Calculated properties

Ni2CuIn (space group I-4m2) | BEEF-vdW | unit-cell volume (8 atoms): 109.9 Å³
strontium calcium nitride SrCa2N (space group No. 166) | r2SCAN+rVV10 | unit-cell volume (hexagonal axes): 356.5 Å³ | number of atoms in the cell: 12 | volume per atom: 29.71 Å³